Simulation summary

When the (20-1) surface of Sc6CN2 (C2/m) is calculated with r2SCAN (remark: on (20−1), next to Sc), the E_FS(H2 dissociation, adjacent fragments, r²SCAN) is -2.24 eV.